- TaWO5 [P-1]: r²SCAN cell volume (Z = 2) 166.0 Å³, volume per atom 11.86 Å³
- CdSnO2 [P4mm]: PBE+D3(BJ) cell volume (4 atoms) 68.15 Å³
- W2NbMo5 [C2/m]: MACE-MPA-0 (machine-learned potential) cell volume 257.8 Å³, number of formula units Z 2
- Cd3Ga2O6 [R3m]: LDA cell volume (hexagonal axes, Z = 3) 423.9 Å³
- hcp Mg [P63/mmc]: GGA-PBE cell volume 45.90 Å³, number of atoms in the cell 2, volume per atom 22.95 Å³
- In3GaAl6As6Sb4 [C2]: PET-OMAD-S (machine-learned potential) cell volume (40 atoms) 1075 Å³
- Pd2InSn [P4/mmm]: r²SCAN cell volume 71.79 Å³, number of atoms in the cell 4
- magnesium metasilicate [C2/m]: rigid-ion Morse (force field) cell volume (Z = 4) 203.0 Å³, volume per atom 10.15 Å³
- BaFe(SO4)2 [P-1]: r2SCAN+U cell volume 163.9 Å³, number of formula units Z 1
- Y4O5 [I212121]: r2SCAN+rVV10 cell volume 1194 Å³, number of formula units Z 8
- AgCu2TaS4 [P-42m]: r²SCAN cell volume (Z = 1) 183.4 Å³, volume per atom 22.92 Å³
- Cs4SrF6 [R-3c]: r²SCAN cell volume (hexagonal axes) 1628 Å³, number of atoms in the cell 66, volume per atom 24.67 Å³
- Na3Nb5O10 [C2]: r²SCAN cell volume 447.8 Å³, number of formula units Z 2
- MoReS4 [Cm]: PBE+D3(BJ) cell volume (12 atoms) 204.6 Å³
- tin carbide [P3m1]: GGA-PBE cell volume (Z = 3) 101.5 Å³
- ZnAlAsS [Pmn21]: r2SCAN+rVV10 cell volume 673.0 Å³, number of formula units Z 8, volume per atom 21.03 Å³
- In2AlAsSb2 [I-4m2]: optB88-vdW cell volume 387.5 Å³, number of atoms in the cell 12
- Pd4GeSi [P4/mmm]: r²SCAN cell volume 95.54 Å³, number of atoms in the cell 6
- Li2CdGeSe2Te2 [Aem2]: r²SCAN cell volume 901.2 Å³, number of atoms in the cell 32
- AuCuSn2 [Pmma]: GGA-PBEsol cell volume (8 atoms) 163.8 Å³
- Ba4Bi3 [I-43d]: r2SCAN+rVV10 cell volume 1189 Å³, number of atoms in the cell 28, volume per atom 42.45 Å³
- PtZnSi [P4/nmm]: r²SCAN cell volume (Z = 2) 98.81 Å³
- TcPt3 [Pm-3m]: r²SCAN cell volume (4 atoms) 61.32 Å³
- Ti3NbC4 [P-43m]: PET-OMat-S (machine-learned potential) cell volume (Z = 1) 108.5 Å³, volume per atom 13.56 Å³